According to DFT-r2SCAN, GaAlO2 (R-3m) has a total spin moment of 0.00 μB per formula unit.
At the r²SCAN+rVV10 level, Cs2LiCoBr6 (P-3m1) shows a total spin moment of 0.00 μB per formula unit.
At the r²SCAN+rVV10 level, KF (Fm-3m) shows a total spin moment of 0.00 μB per formula unit.
According to DFT-r2SCAN, Sr12InGa6 (Im-3) has a total spin moment of 3.56 μB per formula unit.
According to DFT (LDA), Pb2Cr2Te5 (P-3m1) (remark: another spin order may be lower) has a total spin moment of 6.26 μB per formula unit.
According to LAK, CaMnFeAs2 (I-4m2) (remark: other calculations of this phase find no net moment) has a total spin moment of 5.89 μB per formula unit.
At the DFT-PBE level, Cs3CoI5 (P-43m) shows a total spin moment of 3.00 μB per formula unit.
According to r²SCAN+U+rVV10, Na2Fe3O6 (C2/m) has a total spin moment of 4.00 μB per formula unit.
According to DFT-PBE, PbRuSe4 (Cmmm) has a total spin moment of 0.00 μB per formula unit.
According to DFT-r2SCAN, Ba6InAl (I4/mmm) has a total spin moment of 0.00 μB per formula unit.
At the DFT-HSE06 level, OsSe2Br12 (C2/m) (remark: other calculations of this phase find no net moment) shows a total spin moment of 2.00 μB per formula unit.
At the optB88-vdW level, CuSnO2 (C2/m) shows a total spin moment of 0.00 μB per formula unit.